compound, space group, system, method, remark, result
La3RuPd, P-1, -, DFT (r2SCAN), -, Ru-site Vzz -18.9 ×10²¹ V/m²; (Vxx − Vyy)/Vzz at the Ru site 0.25; absolute value of the nuclear quadrupole coupling constant of ruthenium 210 MHz; highest Ru NQR frequency 62.3 MHz; Pd-site Vzz 9.13 ×10²¹ V/m²; (Vxx − Vyy)/Vzz at the Pd site 0.80
ordered CdMnS0.5Se1.5, P1, "+2.4% uniaxial strain along [001], other dimensions held", AK13, -, conduction-band effective mass 0.36 m_0
Cs2PdF3Cl, Amm2, -, AM05, -, lowest zone-centre optic mode frequency (negative when imaginary) 50.46 cm⁻¹
LiAgNpBr6, P-31c, -, r2SCAN+U, -, E_form -1.4 eV atom⁻¹
"interface of AlP0.3125As0.6875 with Ga0.9375Al0.0625As, strained to GaAs (001)", -, -, HSE06 + SOC, -, electron barrier from the first layer into the second layer 0.0942 eV; hole barrier from the first layer into the second layer -0.650 eV; calculated Eg(first layer) 1.93 eV; calculated Eg(second layer) 1.37 eV
melt-quenched amorphous Y0.4O0.6, -, -, r2SCAN+rVV10, a learned potential made the glass; this method failed its lab check; its conductivities tend to be low, thermal conductivity at 300 K from Allen-Feldman theory 0.923 W/m·K; α(300 K) 0.407 mm²/s
ZnIn2F4, P21/m, -, r2SCAN+rVV10, -, n(F 2p) per atom summed over filled states 5.6; VBM-referenced center of mass of the occupied F 2p partial DOS -6.21 eV
orthorhombic ZnSiN2, Pna21, "+1% biaxial strain in the (001) plane, other dimensions held", DFT (r2SCAN), -, average nearest-neighbor distance 1.823 angstrom; minimum first-shell distance around Zn 2.047 angstrom; longest Zn bond length in the first coordination shell 2.078 angstrom